First-principles data

Q: What does DFT-r2SCAN give for Y3AgC (No. 62)?
A: The ħω_p is 1.82 eV, the RMS Fermi velocity is 2.26 ×10⁵ m/s, the ρλ is 36.4 ×10⁻¹⁶ Ω m², the ωp,min is 1.54 eV, the largest principal plasma frequency is 2.28 eV and the product of resistivity and electron mean free path along the most favourable axis is 25.6 ×10⁻¹⁶ Ω m².

Task: estimate the DFT-r2SCAN result for Au14InSb (No. 38).
Answer: ħω_p 5.35 eV, RMS Fermi velocity 8.37 ×10⁵ m/s, ρλ 15.4 ×10⁻¹⁶ Ω m², ωp,min 4.70 eV, largest principal plasma frequency 5.77 eV and product of resistivity and electron mean free path along the most favourable axis 13.4 ×10⁻¹⁶ Ω m²

Task: estimate the DFT-r2SCAN result for YZrZn3 (No. 63).
Answer: ħω_p 3.66 eV, RMS Fermi velocity 3.68 ×10⁵ m/s, ρλ 14.3 ×10⁻¹⁶ Ω m², ωp,min 2.14 eV, largest principal plasma frequency 4.86 eV and product of resistivity and electron mean free path along the most favourable axis 8.29 ×10⁻¹⁶ Ω m²

Task: estimate the DFT-r2SCAN result for La3Tl5 (No. 63).
Answer: ħω_p 2.27 eV, RMS Fermi velocity 3.22 ×10⁵ m/s, ρλ 33.0 ×10⁻¹⁶ Ω m², ωp,min 2.20 eV, largest principal plasma frequency 2.36 eV and product of resistivity and electron mean free path along the most favourable axis 30.7 ×10⁻¹⁶ Ω m²

Q: What does DFT-r2SCAN give for Cu2HgMnSe4 (No. 121)?
A: The ħω_p is 2.41 eV, the RMS Fermi velocity is 3.72 ×10⁵ m/s, the ρλ is 34.7 ×10⁻¹⁶ Ω m², the ωp,min is 2.38 eV, the largest principal plasma frequency is 2.43 eV and the product of resistivity and electron mean free path along the most favourable axis is 33.3 ×10⁻¹⁶ Ω m².

Q: What does DFT-r2SCAN give for Rh4AuZnGa2 (No. 123)?
A: The ħω_p is 4.74 eV, the RMS Fermi velocity is 3.91 ×10⁵ m/s, the ρλ is 10.3 ×10⁻¹⁶ Ω m², the ωp,min is 4.63 eV, the largest principal plasma frequency is 4.80 eV and the product of resistivity and electron mean free path along the most favourable axis is 9.86 ×10⁻¹⁶ Ω m².

Task: estimate the DFT-r2SCAN result for YAuZnGa2 (No. 119).
Answer: ħω_p 5.99 eV, RMS Fermi velocity 8.92 ×10⁵ m/s, ρλ 12.8 ×10⁻¹⁶ Ω m², ωp,min 5.52 eV, largest principal plasma frequency 6.84 eV and product of resistivity and electron mean free path along the most favourable axis 9.69 ×10⁻¹⁶ Ω m²

Q: What does DFT-r2SCAN give for Zr3Pt4 (No. 148)?
A: The ħω_p is 2.67 eV, the RMS Fermi velocity is 3.20 ×10⁵ m/s, the ρλ is 23.5 ×10⁻¹⁶ Ω m², the ωp,min is 2.42 eV, the largest principal plasma frequency is 3.12 eV and the product of resistivity and electron mean free path along the most favourable axis is 17.9 ×10⁻¹⁶ Ω m².

Task: estimate the DFT-r2SCAN result for Sc3AgAu2 (P-3m1).
Answer: ħω_p 4.34 eV, RMS Fermi velocity 4.74 ×10⁵ m/s, ρλ 12.9 ×10⁻¹⁶ Ω m², ωp,min 4.11 eV, largest principal plasma frequency 4.45 eV and product of resistivity and electron mean free path along the most favourable axis 12.4 ×10⁻¹⁶ Ω m²

Q: What does DFT-r2SCAN give for ZrCoGe3 (No. 57)?
A: The ħω_p is 2.58 eV, the RMS Fermi velocity is 3.11 ×10⁵ m/s, the ρλ is 25.1 ×10⁻¹⁶ Ω m², the ωp,min is 1.91 eV, the largest principal plasma frequency is 2.89 eV and the product of resistivity and electron mean free path along the most favourable axis is 20.8 ×10⁻¹⁶ Ω m².

Q: What does DFT-r2SCAN give for Sc2Ru3Zn (R-3m)?
A: The ħω_p is 4.17 eV, the RMS Fermi velocity is 4.26 ×10⁵ m/s, the ρλ is 12.8 ×10⁻¹⁶ Ω m², the ωp,min is 3.94 eV, the largest principal plasma frequency is 4.29 eV and the product of resistivity and electron mean free path along the most favourable axis is 11.9 ×10⁻¹⁶ Ω m².

Task: estimate the r2SCAN+rVV10 result for Cu3ZrTe4 (No. 215).
Answer: ħω_p 2.43 eV, RMS Fermi velocity 2.86 ×10⁵ m/s and ρλ 24.7 ×10⁻¹⁶ Ω m²

Q: What does DFT-r2SCAN give for ZrAg4Zn5 (No. 123)?
A: The ħω_p is 6.38 eV, the RMS Fermi velocity is 8.50 ×10⁵ m/s, the ρλ is 11.0 ×10⁻¹⁶ Ω m², the ωp,min is 5.37 eV, the largest principal plasma frequency is 6.82 eV and the product of resistivity and electron mean free path along the most favourable axis is 9.51 ×10⁻¹⁶ Ω m².